DFT results

With r2SCAN+rVV10, we obtain for AgInAlOF$_{5}$ in Imma a unit cell volume of 526.7 Å³ and a number of formula units Z of 4.
Calculations on Zr2Zn3Ge in Pmm2 with r2SCAN+SOC yield a unit cell volume of 101.8 Å³ and a number of atoms in the cell of 6.
Calculations on β-tin with GFN1-xTB (tight binding) yield a unit cell volume of 88.95 Å³, a number of atoms in the cell of 4 and a volume per atom of 22.24 Å³.
Calculations on SrMgAlNbO$_{6}$ in F-43m with GGA-PBEsol yield a unit cell volume of 451.0 Å³, a number of formula units Z of 4 and a volume per atom of 11.27 Å³.
Calculations on spinel cadmium cobaltite with r2SCAN+U yield a unit cell volume of 583.0 Å³ and a number of atoms in the cell of 56.
Calculations on CsLi$_{5}$Bi$_{2}$ in P3m1 with GGA-PBEsol yield a unit cell volume of 222.6 Å³ and a number of formula units Z of 1.
Calculations on In4AsP2Sb in P-42m with GGA-PBEsol yield a unit cell volume of 226.3 Å³ and a number of formula units Z of 1.
With r2SCAN+U+rVV10, we obtain for Cs2Sc2Ti3O10 in C2/c a unit cell volume of 909.8 Å³ and a number of formula units Z of 4.
Calculations on Na3P11 in Pbcn with HSE06 yield a unit cell volume of 1315 Å³, a number of atoms in the cell of 56 and a volume per atom of 23.48 Å³.
With PBE+D3(BJ), we obtain for Bi$_{2}$InSbTe$_{6}$ in Cm a unit cell volume of 647.1 Å³, a number of atoms in the cell of 20 and a volume per atom of 32.35 Å³.
Calculations on CsKTe2 in Fm-3m with GGA-PBE yield a unit cell volume of 690.6 Å³ and a number of formula units Z of 4.
With PBE+D3(BJ), we obtain for tin monoxide in Pmn2$_{1}$ a unit cell volume (4 atoms) of 74.17 Å³.
With GGA-PBEsol, we obtain for molybdenum diboride in P6$_{3}$/mmc a unit cell volume of 108.1 Å³ and a number of formula units Z of 4.
With GGA-PBE, we obtain for W$_{2}$PdB$_{2}$ in Immm a unit cell volume (Z = 2) of 114.7 Å³ and a volume per atom of 11.47 Å³.
With MACE-MPA-0 (machine-learned potential), we obtain for Cd$_{2}$Mg$_{4}$S$_{5}$O in Cm a unit cell volume of 531.2 Å³ and a number of atoms in the cell of 24.
Calculations on cubic boron arsenide with r²SCAN yield a unit cell volume of 109.5 Å³, a number of formula units Z of 4 and a volume per atom of 13.69 Å³.
Calculations on In$_{2}$Al$_{4}$N$_{3}$As$_{3}$ in Cm with MACE-MPA-0 (machine-learned potential) yield a unit cell volume of 427.1 Å³ and a number of formula units Z of 2.
With r²SCAN, we obtain for TlGe3TaO9 in P-6c2 a unit cell volume (Z = 2) of 438.5 Å³.
Calculations on SnS2 in P42/mnm with PBE+D3 yield a unit cell volume (Z = 2) of 143.1 Å³ and a volume per atom of 23.84 Å³.
Calculations on Zn$_{3}$MnVN$_{4}$ in C2 with r²SCAN yield a unit cell volume (144 atoms) of 1715 Å³ and a volume per atom of 11.91 Å³.
With GGA-PBEsol, we obtain for ordered Ga$_{0.5}$Al$_{0.5}$N in P3m1 a unit cell volume (8 atoms) of 87.36 Å³.
Calculations on Li$_{2}$Zn$_{2}$GaSb in Pm with SevenNet-l3i5 (machine-learned potential) yield a unit cell volume of 335.1 Å³ and a number of formula units Z of 3.
Calculations on Cr3C2 in R-3c with GGA-PBEsol yield a unit cell volume (hexagonal axes) of 274.7 Å³ and a number of formula units Z of 6.
With GGA-PBEsol, we obtain for Th3P4-type titanium(IV) nitride a unit cell volume (28 atoms) of 241.8 Å³.
With r2SCAN+rVV10, we obtain for Ag$_{2}$MnSiO$_{4}$ in Pmn2$_{1}$ a unit cell volume (16 atoms) of 210.2 Å³.
Calculations on ordered Si$_{0.5}$Sn$_{0.5}$ in Pm-3m with GFN1-xTB (tight binding) yield a unit cell volume (2 atoms) of 34.39 Å³.
With rev-vdW-DF2, we obtain for PbSnSe2 in P4/mmm a unit cell volume of 118.3 Å³ and a number of formula units Z of 1.
With r2SCAN+rVV10, we obtain for RbHgScCl6 in P-31c a unit cell volume (Z = 2) of 549.4 Å³ and a volume per atom of 30.52 Å³.
Calculations on yttrium tantalate in I-4m2 with GGA-PBEsol yield a unit cell volume of 174.6 Å³ and a number of formula units Z of 2.
Calculations on TiSnF$_{6}$ in C2/c with r²SCAN yield a unit cell volume of 471.0 Å³ and a number of atoms in the cell of 32.
Calculations on cubic barium zirconate in Pm-3m with r2SCAN+D4 yield a unit cell volume of 74.00 Å³ and a number of atoms in the cell of 5.
With r2SCAN+U, we obtain for KMoO(PO$_{4}$)Cl in P4/nmm a unit cell volume of 306.7 Å³ and a number of formula units Z of 2.